{"compound": "BaIn2Se2Te2", "space_group": "Cccm", "method": "r2SCAN+rVV10", "calculated density [g cm⁻³]": 5.33, "decomposition energy ΔEd (compound minus competing phases) [meV/atom]": 17, "atomization energy per atom [eV/atom]": 3.65}
{"compound": "Be2Ru2Sc", "space_group": "P4/mbm", "method": "DFT (r2SCAN)", "modulus of the ruthenium nuclear quadrupole coupling e²Qq/h [MHz]": 89.9, "frequency of the uppermost Ru NQR line [MHz]": 25.6, "electric field gradient Vzz at Be [×10²¹ V/m²]": 0.049, "quadrupole asymmetry parameter for beryllium": 0.35, "modulus of the beryllium nuclear quadrupole coupling e²Qq/h [MHz]": 0.063, "frequency of the uppermost Be NQR line [MHz]": 0.032}
{"compound": "MoO3", "space_group": "P63", "system": "temp. 600 K", "method": "DFT (r2SCAN)", "cubic anharmonicity of the forces at classical thermal amplitudes as a percentage of the harmonic term": 20, "percentage share of four-phonon interactions in the scattering of heat-conducting phonons": 11, "tunnelling contribution as a percentage of thermal conductivity": 12}
{"compound": "GeInNi", "space_group": "F-43m", "method": "optB88-vdW", "cell volume per atom [Å³ per atom]": 18}